DFT results

- Zn$_9$Cu$_2$La$_3$ (space group Immm, orthorhombic): DFT (r2SCAN) L* 83, a* coordinate in CIELAB color space 1, b* 0.00, chroma C* 1
- Ni$_6$Nb$_5$Ta$_2$ (space group R-3m, rhombohedral): DFT (r2SCAN) L* 81, a* coordinate in CIELAB color space -1, b* 0.00, chroma C* 1
- Zn$_3$Y$_2$ (space group Immm, orthorhombic): DFT (r2SCAN) L* 81, a* coordinate in CIELAB color space 2, b* 14, chroma C* 14
- Hf3NbC4 (space group R-3m): DFT (r2SCAN) L* 70, a* coordinate in CIELAB color space 0.00, b* 1, chroma C* 1
- RhVGe (space group P4/nmm, tetragonal): DFT (r2SCAN) L* 80, a* coordinate in CIELAB color space 2, b* 4, chroma C* 4
- RhNiV$_2$ (space group I4/mmm, tetragonal): DFT (r2SCAN) L* 85, a* coordinate in CIELAB color space 1, b* 4, chroma C* 4
- In$_2$Ag$_3$Y (space group C2/m, monoclinic): DFT (r2SCAN) L* 83, a* coordinate in CIELAB color space 1, b* 3, chroma C* 3
- ordered Hf$_2$Sn$_{0.5}$Si$_{0.5}$C (space group P-6m2, hexagonal): DFT (r2SCAN) L* 74, a* coordinate in CIELAB color space 2, b* -1, chroma C* 2
- CaZnAl (space group R-3m): DFT (r2SCAN) L* 84, a* coordinate in CIELAB color space 1, b* 7, chroma C* 7
- Zn$_3$IrBa (space group Imma, orthorhombic): DFT (r2SCAN) L* 68, a* coordinate in CIELAB color space -5, b* 3, chroma C* 6
- ZrNiAu (space group I4mm): DFT (r2SCAN) L* 76, a* coordinate in CIELAB color space 0.00, b* 0.00, chroma C* 0.00
- AlGa$_2$Ba$_2$ (space group C2/m, monoclinic): DFT (r2SCAN) L* 78, a* coordinate in CIELAB color space -1, b* -2, chroma C* 3
- AlPt$_2$TiSr (space group I-4m2, tetragonal): DFT (r2SCAN) L* 76, a* coordinate in CIELAB color space -1, b* -2, chroma C* 2
- Ag$_2$BaSb$_2$ (space group P4/nmm, tetragonal): r2SCAN+rVV10 L* 69, a* coordinate in CIELAB color space -1, b* -8, chroma C* 8
- Rh$_3$ZrSc$_2$ (space group Cmmm, orthorhombic): DFT (r2SCAN) L* 70, a* coordinate in CIELAB color space 6, b* 11, chroma C* 13
- RuNb$_3$Ti$_2$ (space group P6$_3$/mmc, hexagonal): DFT (r2SCAN) L* 80, a* coordinate in CIELAB color space 2, b* 2, chroma C* 3